Simulation summary

MnPtZn4 (space group Cmmm) | DFT (r2SCAN) | electric field gradient (EFG) Vzz at manganese nuclei 4.86 ×10²¹ V/m² | electric field gradient asymmetry η at the manganese nucleus 0.02 | unsigned quadrupole coupling constant (QCC) of Mn 38.7 MHz | highest ν_NQR(Mn) 11.6 MHz
ScRh7 (space group Fm-3m) | DFT (r2SCAN) | electric field gradient (EFG) Vzz at scandium nuclei 0.00 ×10²¹ V/m²
CaAcRhZn (space group Amm2) | DFT (r2SCAN) | electric field gradient (EFG) Vzz at rhodium nuclei 6.11 ×10²¹ V/m² | electric field gradient asymmetry η at the rhodium nucleus 0.80 | electric field gradient (EFG) Vzz at zinc nuclei -3.87 ×10²¹ V/m² | electric field gradient asymmetry η at the zinc nucleus 0.93 | unsigned quadrupole coupling constant (QCC) of Zn 11.4 MHz | highest ν_NQR(Zn) 3.05 MHz
Y2CoPt (space group Pmc21) | DFT (r2SCAN) | electric field gradient (EFG) Vzz at cobalt nuclei 1.88 ×10²¹ V/m² | unsigned quadrupole coupling constant (QCC) of Co 19.1 MHz | highest ν_NQR(Co) 4.08 MHz
C13H10BrNO (space group P21) | r2SCAN+rVV10 | electric field gradient (EFG) Vzz at oxygen nuclei 13.3 ×10²¹ V/m² | electric field gradient asymmetry η at the oxygen nucleus 0.45 | unsigned quadrupole coupling constant (QCC) of O 8.22 MHz | highest ν_NQR(O) 2.38 MHz | electric field gradient (EFG) Vzz at nitrogen nuclei -7.61 ×10²¹ V/m² | electric field gradient asymmetry η at the nitrogen nucleus 0.07
UAuGe (space group P63/mmc) | DFT (r2SCAN) | electric field gradient (EFG) Vzz at germanium nuclei -3.71 ×10²¹ V/m² | electric field gradient asymmetry η at the germanium nucleus 0.32 | unsigned quadrupole coupling constant (QCC) of Ge 17.6 MHz | highest ν_NQR(Ge) 2.90 MHz
ZrRhCu2 (space group I4/mmm) | DFT (r2SCAN) | electric field gradient (EFG) Vzz at copper nuclei -1.66 ×10²¹ V/m² | electric field gradient asymmetry η at the copper nucleus 0.00 | unsigned quadrupole coupling constant (QCC) of Cu 8.82 MHz | highest ν_NQR(Cu) 4.41 MHz
K3WOS3Cl (space group Pca21) | r2SCAN+rVV10 | electric field gradient (EFG) Vzz at tungsten nuclei -9.24 ×10²¹ V/m² | electric field gradient asymmetry η at the tungsten nucleus 0.09 | electric field gradient (EFG) Vzz at oxygen nuclei -0.38 ×10²¹ V/m² | electric field gradient asymmetry η at the oxygen nucleus 0.80 | unsigned quadrupole coupling constant (QCC) of O 0.237 MHz | highest ν_NQR(O) 0.065 MHz
CaCr2P2 (space group I4/mmm) | DFT (r2SCAN) | electric field gradient (EFG) Vzz at calcium nuclei -1.14 ×10²¹ V/m² | electric field gradient asymmetry η at the calcium nucleus 0.00 | unsigned quadrupole coupling constant (QCC) of Ca 1.13 MHz | highest ν_NQR(Ca) 0.241 MHz | electric field gradient (EFG) Vzz at chromium nuclei 3.23 ×10²¹ V/m² | electric field gradient asymmetry η at the chromium nucleus 0.00
Sr2PdCu3Ge4 (space group P-4m2) | DFT (r2SCAN) | electric field gradient (EFG) Vzz at strontium nuclei 1.02 ×10²¹ V/m² | electric field gradient asymmetry η at the strontium nucleus 0.56 | unsigned quadrupole coupling constant (QCC) of Sr 7.49 MHz | highest ν_NQR(Sr) 1.22 MHz | electric field gradient (EFG) Vzz at palladium nuclei 3.17 ×10²¹ V/m² | electric field gradient asymmetry η at the palladium nucleus 0.00
BaCaSn6 (space group P-6m2) | DFT (r2SCAN) | electric field gradient (EFG) Vzz at barium nuclei 3.27 ×10²¹ V/m² | electric field gradient asymmetry η at the barium nucleus 0.00 | unsigned quadrupole coupling constant (QCC) of Ba 18.7 MHz | highest ν_NQR(Ba) 9.33 MHz | electric field gradient (EFG) Vzz at calcium nuclei 0.57 ×10²¹ V/m² | electric field gradient asymmetry η at the calcium nucleus 0.00
Ta2NbMo (space group P4/mmm) | DFT (r2SCAN) | electric field gradient (EFG) Vzz at tantalum nuclei 1.60 ×10²¹ V/m² | electric field gradient asymmetry η at the tantalum nucleus 0.00 | unsigned quadrupole coupling constant (QCC) of Ta 122 MHz | highest ν_NQR(Ta) 26.2 MHz | electric field gradient (EFG) Vzz at niobium nuclei 0.00 ×10²¹ V/m² | electric field gradient (EFG) Vzz at molybdenum nuclei -0.94 ×10²¹ V/m²
Hf3NbMn8 (space group P3m1) | DFT (r2SCAN) | electric field gradient (EFG) Vzz at niobium nuclei -2.19 ×10²¹ V/m² | electric field gradient asymmetry η at the niobium nucleus 0.11 | unsigned quadrupole coupling constant (QCC) of Nb 16.9 MHz | highest ν_NQR(Nb) 2.82 MHz
MoFeAs (space group Pnma) | DFT (r2SCAN) | electric field gradient (EFG) Vzz at molybdenum nuclei -5.21 ×10²¹ V/m² | electric field gradient asymmetry η at the molybdenum nucleus 0.16 | unsigned quadrupole coupling constant (QCC) of Mo 2.77 MHz | highest ν_NQR(Mo) 0.828 MHz | electric field gradient (EFG) Vzz at iron nuclei 2.00 ×10²¹ V/m² | electric field gradient asymmetry η at the iron nucleus 0.35
MgFe4P12 (space group Im-3) | DFT (r2SCAN) | electric field gradient (EFG) Vzz at magnesium nuclei -0.03 ×10²¹ V/m² | electric field gradient (EFG) Vzz at iron nuclei 6.66 ×10²¹ V/m² | electric field gradient asymmetry η at the iron nucleus 0.19 | electric field gradient (EFG) Vzz at phosphorus nuclei -5.76 ×10²¹ V/m² | electric field gradient asymmetry η at the phosphorus nucleus 0.70
ThCr2Si2-type NdIr2Si2 | DFT (r2SCAN) | electric field gradient (EFG) Vzz at silicon nuclei 1.25 ×10²¹ V/m² | electric field gradient asymmetry η at the silicon nucleus 0.00